DFT results

According to r²SCAN+rVV10 with HSE06 band edges, C15 YRh2(100) deposited on orthorhombic LiC(011) (remark: this method failed a lab check: a barrier's change between two metals on one substrate) has a Schottky barrier to the conduction band of 1.20 eV and a Schottky barrier to the valence band of 3.44 eV.

At the r²SCAN+rVV10 with HSE06 band edges level, Ru(0001)/PbF2(111) shows a Schottky barrier to the conduction band of 2.43 eV.